{"formula": "orthorhombic LiTcO4 (lithium pertechnetate)", "sg": "Cmcm", "xc": "DFT (r2SCAN)", "cell volume [Å³]": 313.4, "number of atoms in the cell": 24}
{"formula": "tetragonal Ir4Ni4Pd", "sg": "I4/mmm", "xc": "r2SCAN+rVV10", "cell volume [Å³]": 229.2, "number of atoms in the cell": 18}
{"formula": "willemite-II silicon nitride", "sg": "I-43d", "xc": "DFT (PBEsol)", "cell volume [Å³]": 269.2, "number of atoms in the cell": 28}
{"formula": "α-tin", "xc": "DFT (PBE)", "cell volume [Å³]": 295.1, "number of atoms in the cell": 8}
{"formula": "trigonal Bi2CN2O2", "sg": "P-3m1", "xc": "DFT (r2SCAN)", "cell volume [Å³]": 109.5, "number of atoms in the cell": 7}
{"formula": "trigonal Ga3Al5N7P", "sg": "P3m1", "xc": "SevenNet-0 (machine-learned potential)", "cell volume (Z = 1) [Å³]": 190.9}
{"formula": "cubic YGa6", "sg": "Pm-3m", "xc": "DFT (PBEsol)", "cell volume (7 atoms) [Å³]": 199.8}
{"formula": "cubic LuTbCr4", "sg": "F-43m", "xc": "DFT (PBEsol)", "cell volume [Å³]": 367.7, "number of formula units Z": 4}
{"formula": "tetragonal ordered Mg0.6Hg0.4Se", "sg": "I-4m2", "xc": "r2SCAN+rVV10", "cell volume (20 atoms) [Å³]": 543.8}
{"formula": "tetragonal RbInCl2F2", "sg": "P4/mmm", "xc": "r2SCAN+rVV10", "cell volume (6 atoms) [Å³]": 143.6}
{"formula": "trigonal Cu2Co3O5", "sg": "P3m1", "xc": "r2SCAN+U", "cell volume [Å³]": 204.4, "number of atoms in the cell": 20}
{"formula": "orthorhombic GeTa2O7", "sg": "Pnma", "xc": "r2SCAN+rVV10", "cell volume [Å³]": 486.0, "number of atoms in the cell": 40}
{"formula": "tetragonal PrNi2Ge2", "sg": "I4/mmm", "xc": "DFT (r2SCAN)", "cell volume [Å³]": 168.8, "number of atoms in the cell": 10}
{"formula": "Al3Si", "sg": "P21/m", "xc": "DFT (r2SCAN)", "cell volume [Å³]": 571.5, "number of formula units Z": 8}
{"formula": "A15 Nb3Pt", "xc": "PET-MAD-S 1.6 (machine-learned potential)", "cell volume (Z = 2) [Å³]": 138.3}
{"formula": "tetragonal BaScPt2Zn", "sg": "I-4m2", "xc": "SevenNet-0 (machine-learned potential)", "cell volume [Å³]": 226.7, "number of formula units Z": 2}
{"formula": "monoclinic Na2B8O13 (disodium octaborate)", "sg": "P21/c", "xc": "AM05", "cell volume (92 atoms) [Å³]": 1029}
{"formula": "cubic HoCoGa3", "sg": "Pm-3m", "xc": "DFT (PBE)", "cell volume [Å³]": 250.8, "number of formula units Z": 3}
{"formula": "orthorhombic Ba3Al2Si2", "sg": "Immm", "xc": "DFT (r2SCAN)", "cell volume [Å³]": 443.1, "number of atoms in the cell": 14}
{"formula": "hexagonal Hf5Zn", "sg": "P-62m", "xc": "OFR2", "cell volume [Å³]": 122.6, "number of formula units Z": 1, "volume per atom [Å³]": 20.44}
{"formula": "Cu3Sn", "sg": "I4/mmm", "xc": "r2SCAN+SOC", "cell volume (8 atoms) [Å³]": 111.9}
{"formula": "Hg4SSeTe2", "sg": "I-42m", "xc": "PET-MAD-S 1.6 (machine-learned potential)", "cell volume [Å³]": 505.7, "number of formula units Z": 2, "volume per atom [Å³]": 31.60}
{"formula": "orthorhombic ordered Sn0.75Si0.25", "sg": "Fmm2", "xc": "MACE-MPA-0 (machine-learned potential)", "cell volume [Å³]": 529.6, "number of atoms in the cell": 16, "volume per atom [Å³]": 33.10}
{"formula": "Hf2Zr2P3O", "sg": "Cmmm", "xc": "DFT (PBEsol)", "cell volume (16 atoms) [Å³]": 258.8}
{"formula": "orthorhombic CsH2PO2 (cesium hypophosphite)", "sg": "Pnma", "xc": "DFT (r2SCAN)", "cell volume (24 atoms) [Å³]": 444.0}
{"formula": "monoclinic Cr2F5 (chromium(II,III) fluoride)", "sg": "C2/c", "xc": "PET-OMat-S (machine-learned potential)", "cell volume (Z = 4) [Å³]": 384.1}
{"formula": "rhombohedral K4CuAs2", "sg": "R-3m", "xc": "PET-OMat-S (machine-learned potential)", "cell volume (hexagonal axes) [Å³]": 763.2, "number of formula units Z": 3}
{"formula": "In3AsS2", "sg": "Immm", "xc": "DFT (r2SCAN)", "cell volume [Å³]": 269.4, "number of formula units Z": 2, "volume per atom [Å³]": 22.45}
{"formula": "cubic NbGe", "sg": "P213", "xc": "hybrid DFT (HSE06)", "cell volume [Å³]": 133.8, "number of atoms in the cell": 8, "volume per atom [Å³]": 16.72}
{"formula": "monoclinic Co3RuNi4Si4", "sg": "Cm", "xc": "DFT (PBEsol)", "cell volume (48 atoms) [Å³]": 521.0, "volume per atom [Å³]": 10.85}
{"formula": "orthorhombic CdZn2(CN2)3", "sg": "F222", "xc": "DFT (r2SCAN)", "cell volume (Z = 4) [Å³]": 679.2}
{"formula": "FeCoPCl", "sg": "Pmm2", "xc": "rev-vdW-DF2", "cell volume [Å³]": 64.24, "number of atoms in the cell": 4}